Simulation summary

TlBiS2 (thallium bismuth sulfide) (R-3m)
functional: DFT-r2SCAN
cohesive energy: 3.05 eV per atom

Sr(OH)2 (strontium hydroxide) (Pnma), with r2SCAN cell and atomic positions
functional: diffusion Monte Carlo
cohesive energy: 4.39 eV per atom

SbAs (antimony arsenide) (R3m)
functional: DFT-r2SCAN
cohesive energy: 2.71 eV per atom

kesterite copper zinc germanium selenide
functional: DFT-r2SCAN
cohesive energy: 3.35 eV per atom

A15 V3Ge
functional: DFT-r2SCAN
cohesive energy: 4.86 eV per atom